Computed values

According to DFT-r2SCAN, SrPd2Al in Pmmn has a formation energy from the elements of -0.79 eV/atom.

According to DFT-r2SCAN, MoCoNi6 in Amm2 has a single-crystal elastic constant C11 of 304 GPa, a single-crystal elastic constant C12 of 194 GPa, a single-crystal elastic constant C13 of 201 GPa, a single-crystal elastic constant C22 of 300 GPa, a single-crystal elastic constant C23 of 183 GPa and a single-crystal elastic constant C33 of 298 GPa.

At the DFT-r2SCAN level, the (311) surface of Hf3Co4Be7Si in Fm-3m shows a specific surface energy of 2.41 J/m^2.

At the DFT-PBEsol level, the (101) surface of PdIn4 in P4/nbm (film thickness 8.5 Å) shows a work function φ of 4.21 eV.

At the r²SCAN with HSE06 band edges level, a Sn antisite on the Zn site in ZnSnF6 in R-3 (remark: further charges may be stable) shows a photoluminescence linewidth at room temperature for recombination of a valence-band hole with the defect in charge state 0 of 0.79 eV.

According to DFT-r2SCAN, Fe2Al in P-3m1 has a total magnetic moment per atom of 1.60 μ_B/atom.

At the DFT-r2SCAN level, Eu2Rh5B4 in Fmmm shows a single-crystal elastic constant C44 of 82.1 GPa, a single-crystal elastic constant C55 of 88.6 GPa and a single-crystal elastic constant C66 of 81.7 GPa.

According to DFT-r2SCAN, NiIr5Ga6 in P2/m has an Im ε_inter at ħω = 0.5 eV of 65, an Im ε_inter at ħω = 0.75 eV of 41, an Im ε_inter at ħω = 1 eV of 28, an Im ε_inter at ħω = 1.25 eV of 18, an Im ε_inter at ħω = 1.5 eV of 16 and an Im ε_inter at ħω = 2 eV of 14.